r2SCAN predicts that monoclinic Ag₂CrS₆Ti₂ (C2/m) (remark: has imaginary modes; may be too low, without LO-TO splitting) has a highest phonon frequency of 393 cm-1.
r2SCAN gives Nd2Cu(SO4)2(TeO3)2 (P-1) a highest phonon frequency of 1246 cm-1, a highest longitudinal phonon frequency at gamma of 1246 cm-1, a mean phonon frequency of 419 cm-1, a Debye temperature of the mean phonon frequency of 804 K, a widest phonon gap of 211 cm-1 and a zero point energy of 77.9 meV/atom.
r2SCAN+rVV10 gives orthorhombic CsCuS₄ (P2₁2₁2₁) a highest phonon frequency of 485 cm-1, a highest longitudinal phonon frequency at gamma of 485 cm-1, a mean phonon frequency of 192 cm-1, a Debye temperature of the mean phonon frequency of 369 K, a widest phonon gap of 66 cm-1 and a zero point energy of 35.7 meV/atom.